Ba4Bi2O9 [P-1] was studied in r²SCAN, where its K/μ equals 2.72, its longitudinal elastic wave velocity (v<sub>l</sub>) equals 3.90 km/s, its transverse sound velocity equals 1.94 km/s, its average acoustic velocity equals 2.18 km/s, its Debye characteristic temperature equals 249 K and its amorphous limit of the lattice thermal conductivity equals 0.64 W/m·K.

ZnSe [R3m] was studied in r²SCAN, where its m<sub>h</sub>* (ab plane) equals 0.76 m_e and its m<sub>h</sub>* (∥ c) equals 1.2 m_e. Experimentally, ZnSe (F-43m) has a hole mass of 0.6 m_e (density-of-states). Experimentally, ZnSe (phase not stated) has a hole mass of 0.6 m_e (300 K, zincblende and wurtzite not distinguished).

Ba<sub>2</sub>PtZrO<sub>6</sub> [Fm-3m] was studied in r²SCAN + spin-orbit coupling, where its intrinsic S at 900 K equals -870 μV/K.

The (100) surface of Ac<sub>2</sub>Cu<sub>2</sub>O<sub>5</sub> [C2/m] (12.7 Å film) was studied in r²SCAN, where its avg. NN distance r<sub>NN</sub> equals 2.035 Å, its slab thickness d between the centres of the outermost atoms equals 10.71 Å and its shortest nearest-neighbor distance equals 1.843 Å.

Within r²SCAN, K<sub>2</sub>MoOCl<sub>5</sub> [I4mm] (-2% uniaxial strain along [100]) is found to have a lattice parameter c of 9.480 Å, a density of 2.667 g/cc, an avg. NN distance r<sub>NN</sub> of 2.477 Å, a shortest center-to-vertex distance in the Cl coordination polyhedron of 2.399 Å, a longest Cl–neighbour distance in the first coordination sphere of 2.527 Å and a mean ε<sub>trans</sub> of 0.580 %.

Within r²SCAN, triclinic Mg<sub>2</sub>V<sub>2</sub>O<sub>7</sub> is found to have a net magnetic moment μ of 0.0 Bohr magnetons per atom.

cubic NbN(100)/orthorhombic YBO<sub>3</sub>(100) was studied in r²SCAN+rVV10 (remark: this method failed a lab check: work of separation), where its separation work equals 1.19 J/m^2.

Within r²SCAN+U, Sr<sub>2</sub>Ca<sub>2</sub>Mn<sub>3</sub>TiO<sub>12</sub> [Pm] is found to have a Mn 3d electron count per atom (filled states) of 4.8, a barycentre of the filled part of the Mn 3d band referenced to the valence band edge E<sub>v</sub> of -4.09 eV, a Ti 3d electron count per atom (filled states) of 2.0, a barycentre of the filled part of the Ti 3d band referenced to the valence band edge E<sub>v</sub> of -3.32 eV, an O 2p electron count per atom (filled states) of 5.1 and a barycentre of the filled part of the O 2p band referenced to the valence band edge E<sub>v</sub> of -2.32 eV.